Simulation summary

scheelite-type lutetium orthovanadate (space group I4_1/a, no. 88) / the Bethe-Salpeter equation (on r2SCAN's bands, from G0W0's gap) / theoretical energy of the lowest optically active exciton (with E_g from G0W0) 3.91 eV
Na2Al4O7 (space group P-31m, no. 162), gap: G0W0 / the Bethe-Salpeter equation (on r2SCAN's bands, from G0W0's gap) / theoretical energy of the lowest optically active exciton (with E_g from G0W0) 6.73 eV